We ran CHGNet 0.3.0+D3(BJ) (machine-learned potential) on Ba2PbMoO6 (No. 87) and found that its unit cell volume is 325.8 Å³ and its number of atoms in the cell is 20.
We ran r2SCAN+rVV10 on Ca2LaC2 (No. 166) and found that its cell volume (hexagonal axes) is 365.4 Å³, its number of atoms in the cell is 15 and its volume per atom is 24.36 Å³.
When HfNbN (No. 31) is calculated with MACE-MPA-0 (machine-learned potential), the unit cell volume (Z = 2) is 87.20 Å³ and the volume per atom is 14.53 Å³.
When RbTaCl6 (No. 12) is calculated with DFT-r2SCAN, the cell volume (Z = 2) is 467.3 Å³ and the volume per atom is 29.21 Å³.
When K3CdMn2F9 (No. 164) is calculated with r2SCAN+U, the unit cell volume (15 atoms) is 231.4 Å³.
We ran DFT-HSE06 on (NH4)6Tl3Mg8OsF27 (No. 148) and found that its conventional cell volume (hexagonal axes) is 1861 Å³ and its number of formula units Z is 3.
When Mn2Ta2CSi2 (No. 139) is calculated with PET-OMat-S (machine-learned potential), the unit cell volume is 178.8 Å³, the number of formula units Z is 2 and the volume per atom is 12.77 Å³.
When FeGe2 (P42/mnm) is calculated with DFT-r2SCAN, the volume of the unit cell (6 atoms) is 99.60 Å³.
When Pr2MgAg3Au4 (R-3m) is calculated with DFT-r2SCAN, the cell volume V (hexagonal axes, 30 atoms) is 647.1 Å³.
We ran DFT-PBEsol on NbPdPt (No. 107) and found that its cell volume V is 94.56 Å³ and its number of formula units Z is 2.
When PtAu (No. 166) is calculated with AM05, the conventional cell volume (hexagonal axes) is 95.00 Å³ and the number of formula units Z is 3.
When Sr2Pt3Zn5 (No. 72) is calculated with DFT-r2SCAN, the volume of the conventional unit cell (40 atoms) is 781.2 Å³.
When Pd8SbP2 (No. 12) is calculated with DFT-r2SCAN, the volume of the unit cell is 338.3 Å³ and the number of atoms in the cell is 22.
We ran DFT-r2SCAN on rock salt CsH and found that its unit cell volume (Z = 4) is 260.1 Å³.
When In4GaAsSb4 (R3m) is calculated with HISS, the volume of the conventional unit cell (hexagonal axes) is 955.2 Å³, the number of atoms in the cell is 30 and the volume per atom is 31.84 Å³.
When Sr2ZrSnO6 (No. 25) is calculated with SevenNet-l3i5 (machine-learned potential), the unit cell volume (10 atoms) is 143.8 Å³.